{"compound": "Ni2BeZn2", "space_group": "I4/mmm", "system": "element: Be", "method": "a learned potential, harmonic, on a structure that the potential relaxed and DFT didn't", "ω_upper/ω_lower of the lowest phonon gap (MLIP, 1 if none)": 1.82, "MLIP zero-point energy E_ZPE [meV/atom]": 42.8, "MLIP vibrational entropy S_vib at 298 K [J/(mol K)]": 137.0, "MLIP-predicted mean beryllium phonon frequency [cm-1]": 452, "rms displacement of Be along one axis at 298 K from a machine-learned potential [Å]": 0.088}
{"compound": "monoclinic Na2N3I", "space_group": "No. 14", "system": "element: N", "method": "PET-MAD, harmonic (on a structure that the potential relaxed and DFT didn't)", "ω_upper/ω_lower of the lowest phonon gap (MLIP, 1 if none)": 2.75, "MLIP zero-point energy E_ZPE [meV/atom]": 69.4, "MLIP vibrational entropy S_vib at 298 K [J/(mol K)]": 190.2, "harmonic vibrational heat capacity at T = 298 K using a machine-learning force field (MLFF) [J/(mol K)]": 120.0, "MLIP-predicted mean nitrogen phonon frequency [cm-1]": 630, "rms displacement of N along one axis at 298 K from a machine-learned potential [Å]": 0.161}
{"compound": "BaCu", "space_group": "P63/mmc", "system": "element: Ba", "method": "PET-MAD, harmonic (on a structure that the potential relaxed and DFT didn't)", "ω_upper/ω_lower of the lowest phonon gap (MLIP, 1 if none)": 1, "MLIP zero-point energy E_ZPE [meV/atom]": 16.4, "MLIP vibrational entropy S_vib at 298 K [J/(mol K)]": 97.0, "harmonic vibrational heat capacity at T = 298 K using a machine-learning force field (MLFF) [J/(mol K)]": 49.0, "MLIP-predicted mean barium phonon frequency [cm-1]": 70}
{"compound": "orthorhombic ZnLi2O2", "space_group": "No. 43", "method": "a learned potential, harmonic, on a structure that the potential relaxed and DFT didn't", "ω_upper/ω_lower of the lowest phonon gap (MLIP, 1 if none)": 1.12, "MLIP zero-point energy E_ZPE [meV/atom]": 72.7, "MLIP vibrational entropy S_vib at 298 K [J/(mol K)]": 80.5}
{"compound": "tetragonal magnesium silver antimonide (MgAgSb)", "space_group": "No. 123", "method": "PET-MAD, harmonic (on a structure that the potential relaxed and DFT didn't)", "ω_upper/ω_lower of the lowest phonon gap (MLIP, 1 if none)": 1.03, "MLIP zero-point energy E_ZPE [meV/atom]": 20.5, "MLIP vibrational entropy S_vib at 298 K [J/(mol K)]": 133.5, "harmonic vibrational heat capacity at T = 298 K using a machine-learning force field (MLFF) [J/(mol K)]": 72.6}
{"compound": "LiCa4B3O9", "space_group": "Cc", "method": "a learned potential, harmonic, on a structure that the potential relaxed and DFT didn't", "ω_upper/ω_lower of the lowest phonon gap (MLIP, 1 if none)": 1.03, "MLIP zero-point energy E_ZPE [meV/atom]": 90.9, "MLIP vibrational entropy S_vib at 298 K [J/(mol K)]": 277}
{"compound": "K3Co4F13", "space_group": "I4/mmm", "method": "PET-OMat, harmonic (on a structure that the potential relaxed and DFT didn't)", "ω_upper/ω_lower of the lowest phonon gap (MLIP, 1 if none)": 1.31, "MLIP zero-point energy E_ZPE [meV/atom]": 41.9, "MLIP vibrational entropy S_vib at 298 K [J/(mol K)]": 562, "harmonic vibrational heat capacity at T = 298 K using a machine-learning force field (MLFF) [J/(mol K)]": 444}
{"compound": "trigonal nickel trifluoride (NiF3)", "space_group": "No. 149", "method": "PET-OMat, harmonic (on a structure that the potential relaxed and DFT didn't)", "ω_upper/ω_lower of the lowest phonon gap (MLIP, 1 if none)": 1.06, "MLIP zero-point energy E_ZPE [meV/atom]": 58.4, "MLIP vibrational entropy S_vib at 298 K [J/(mol K)]": 83.6, "harmonic vibrational heat capacity at T = 298 K using a machine-learning force field (MLFF) [J/(mol K)]": 80.8}
{"compound": "orthorhombic CrLaO4F", "space_group": "No. 62", "method": "a learned potential, harmonic, on a structure that the potential relaxed and DFT didn't", "ω_upper/ω_lower of the lowest phonon gap (MLIP, 1 if none)": 1.18, "MLIP zero-point energy E_ZPE [meV/atom]": 66.3, "MLIP vibrational entropy S_vib at 298 K [J/(mol K)]": 168.7}
{"compound": "orthorhombic Pd2SrH3", "space_group": "No. 71", "method": "a learned potential, harmonic, on a structure that the potential relaxed and DFT didn't", "ω_upper/ω_lower of the lowest phonon gap (MLIP, 1 if none)": 1.92, "MLIP zero-point energy E_ZPE [meV/atom]": 76.0, "MLIP vibrational entropy S_vib at 298 K [J/(mol K)]": 144.6}
{"compound": "Li2SrTe2", "space_group": "P-3m1", "system": "element: Sr", "method": "PET-MAD, harmonic (on a structure that the potential relaxed and DFT didn't)", "ω_upper/ω_lower of the lowest phonon gap (MLIP, 1 if none)": 1.43, "MLIP zero-point energy E_ZPE [meV/atom]": 31.0, "MLIP vibrational entropy S_vib at 298 K [J/(mol K)]": 180.0, "harmonic vibrational heat capacity at T = 298 K using a machine-learning force field (MLFF) [J/(mol K)]": 116.5, "MLIP-predicted mean strontium phonon frequency [cm-1]": 108, "rms displacement of Sr along one axis at 298 K from a machine-learned potential [Å]": 0.109}
{"compound": "K2NiF5", "space_group": "P4/mmm", "method": "PET-OMat, harmonic (on a structure that the potential relaxed and DFT didn't)", "ω_upper/ω_lower of the lowest phonon gap (MLIP, 1 if none)": 1.04, "MLIP zero-point energy E_ZPE [meV/atom]": 43.2, "MLIP vibrational entropy S_vib at 298 K [J/(mol K)]": 243.2, "harmonic vibrational heat capacity at T = 298 K using a machine-learning force field (MLFF) [J/(mol K)]": 174.4}